| Crystal | Space group | System | Method | Remark | Result |
|---|---|---|---|---|---|
| rhombohedral MoGa12Al6 | R-3 | - | DFT-r2SCAN | - | Mo-4d N(E_F) per eV per Mo atom 0.73; Ga-4s N(E_F) per eV per Ga atom 0.080; Ga-4p N(E_F) per eV per Ga atom 0.27; Al-3p N(E_F) per eV per Al atom 0.18 |
| rhombohedral In4B6O15 | R3 | electron carriers | r2SCAN with spin–orbit coupling | - | maximum power factor per unit relaxation time (PF/τ) at 300 K 3.1 ×10¹⁰ W/(m K² s); maximum power factor per unit relaxation time (PF/τ) at 600 K 8.4 ×10¹⁰ W/(m K² s); maximum power factor per unit relaxation time (PF/τ) at 900 K 15 ×10¹⁰ W/(m K² s) |
| monoclinic Hf2PS2 | C2/m | - | OFR2 | - | N(E) within ~0.4 eV of E_F 0.294 states/eV per atom |
| monoclinic NaMgZn2F8 | C2/m | - | DFT-r2SCAN | - | ΔE_f -2.73 eV atom⁻¹ |
| trigonal V6C5 | P3_112 | dilute-limit Si incorporation | DFT-r2SCAN | it replaces V | solution energy referenced to the solute chemical potential at saturation 2.96 eV; change in volume on solute incorporation -1.0 Å³ per solute atom |
| β-Li2SO4 | P21/c | at 300 K | DFT-r2SCAN | - | cubic-to-harmonic force ratio in percent at classical thermal displacements 14 |
| cubic CaIn2O4 | Fd-3m | holes | r2SCAN with spin–orbit coupling | - | S at carrier concentration 1e+18 cm⁻³ and T = 300 K 811 μV K⁻¹; S at carrier concentration 1e+19 cm⁻³ and T = 300 K 612 μV K⁻¹; S at carrier concentration 1e+20 cm⁻³ and T = 300 K 416 μV K⁻¹; S at carrier concentration 1e+21 cm⁻³ and T = 300 K 226 μV K⁻¹ |
| cubic BaZn13 | Fm-3c | - | DFT-r2SCAN | - | number of electrons in occupied 5p states per Ba atom 6.0; barycentre of the filled part of the Ba 5p band referenced to the Fermi energy -13.59 eV; number of electrons in occupied 3d states per Zn atom 10; barycentre of the filled part of the Zn 3d band referenced to the Fermi energy -7.97 eV |